Calculated properties

At the DFT-PBEsol level, NbNiPt2 (space group Pmmn, orthorhombic) shows a lowest optical phonon at the zone centre (negative if imaginary) of 90.83 cm⁻¹, an electron-phonon coupling constant λ of 0.233 and an electrons' mean free path at 300 K of 9.842 nm. According to DFT-r2SCAN, CsCl-type CoSi (space group Pm-3m) (+1% uniaxial strain along [001], other dimensions held) has a lowest optical phonon at the zone centre (negative if imaginary) of 283.4 cm⁻¹. According to MACE-MPA-0 (machine-learned potential), Y3AlO (space group Pm-3m, cubic) has a lowest optical phonon at the zone centre (negative if imaginary) of 108.7 cm⁻¹. At the SevenNet-0 (machine-learned potential) level, Cd5Zn2Se7 (space group R3m) shows a lowest optical phonon at the zone centre (negative if imaginary) of 19.42 cm⁻¹. According to r2SCAN+D3(BJ), SrCdAsI (space group R-3m, rhombohedral) has a lowest optical phonon at the zone centre (negative if imaginary) of 28.91 cm⁻¹. At the PET-MAD-S 1.6 (machine-learned potential) level, Pb2Cd2SeSTe2 (space group Pm, monoclinic) shows a lowest optical phonon at the zone centre (negative if imaginary) of 34.75 cm⁻¹. At the HSE12 level, AgCuZnSiSe4 (space group I-4, tetragonal) ((100) biaxial strain, ε = -0.5%) shows a lowest optical phonon at the zone centre (negative if imaginary) of 52.10 cm⁻¹. At the rVV10 level, ZrCl4 (space group I-42m, tetragonal) (8 GPa) shows a lowest optical phonon at the zone centre (negative if imaginary) of 81.49 cm⁻¹.